| Crystal | Space group | Method | Result |
|---|---|---|---|
| TlFe(SO4)2 | R-3, rhombohedral | r²SCAN + SOC | magnetocrystalline anisotropy constant 0.058 MJ/m³; E_MAE 0.061 meV per magnetic atom |
| intermetallic Zr3FeIr2 | Cmmm, orthorhombic | r²SCAN + SOC | magnetocrystalline anisotropy constant 1.15 MJ/m³; E_MAE 0.75 meV per magnetic atom; spin magnetization 0.16 T |